BaLaCu4O8 [Immm] / DFT-r2SCAN / cell volume V 404.6 Å³ / number of atoms in the cell 28
NiGeO2 [P1] / r2SCAN+U / volume of the unit cell (8 atoms) 100.5 Å³